First-principles data

MgNi3Ag2 in #164; r²SCAN; conventional cell volume: 81.54 Å³; number of atoms in the cell: 6
BaYCrNiO5 in #99; GGA-PBEsol; volume of the conventional unit cell: 109.4 Å³; number of atoms in the cell: 9
Mn3Pd12Bi in P4/mmm; r²SCAN; unit-cell volume: 247.0 Å³; number of formula units Z: 1; volume per atom: 15.44 Å³
rock-salt sodium fluoride; LDA; volume of the conventional unit cell: 92.55 Å³; number of atoms in the cell: 8
Ca2LaNbO6 in I4/m; HSE; conventional cell volume (20 atoms): 288.2 Å³
GdAgO2 in #166; r²SCAN; volume of the conventional unit cell (hexagonal axes, 12 atoms): 206.6 Å³
Sc3BN4 in P3m1; LAK; cell volume: 103.8 Å³; number of atoms in the cell: 8
Ta4NbV3C4 in #6; GGA-PBEsol; cell volume V (Z = 1): 150.8 Å³
SnGeSi in #44; r²SCAN; cell volume V: 304.4 Å³; number of formula units Z: 4
niobium monophosphide (NbP) in #187; GGA-PBEsol; cell volume (2 atoms): 31.13 Å³
AgSn2As3 in Cc; r2SCAN+rVV10; unit cell volume: 656.6 Å³; number of formula units Z: 4
MgMnO2 in #123; MACE-MPA-0 (machine-learned potential) (remark: not the ground state); unit cell volume (Z = 1): 45.50 Å³; volume per atom: 11.37 Å³
YLuSe2F2 in R-3m; GGA-PBE; unit-cell volume (hexagonal axes): 377.5 Å³; number of formula units Z: 3
Hf3TiVN5 in Imm2; PET-MAD-S 1.6 (machine-learned potential); unit-cell volume (Z = 2): 214.4 Å³
RbFe2Ni3As2 in #166; r²SCAN; volume of the unit cell (hexagonal axes, Z = 3): 410.4 Å³
RuRhNiCu in #35; GGA-PBEsol; unit-cell volume: 100.3 Å³; number of formula units Z: 2
PrCo4B4 in #86; GGA-PBE; unit cell volume: 190.3 Å³; number of atoms in the cell: 18
V3MoP4 in #187; r²SCAN; unit cell volume (8 atoms): 108.4 Å³; volume per atom: 13.55 Å³
L12 Mn3Ir; r2SCAN+D4; cell volume: 55.04 Å³; number of atoms in the cell: 4
ZnInAlSe3Te in #1; PET-OMAD-S (machine-learned potential); volume of the unit cell: 185.5 Å³; number of formula units Z: 1
VAu in Pmma; PET-MAD-S 1.6 (machine-learned potential); conventional cell volume (4 atoms): 60.35 Å³; volume per atom: 15.09 Å³
Sc2InSe in #166; r²SCAN; unit cell volume (hexagonal axes): 268.8 Å³; number of atoms in the cell: 12
InNbTeO5(TeO3) in #29; r2SCAN+rVV10; unit cell volume (48 atoms): 630.7 Å³
SmPt2Ge2 in #129; r²SCAN; conventional cell volume (Z = 2): 187.2 Å³; volume per atom: 18.72 Å³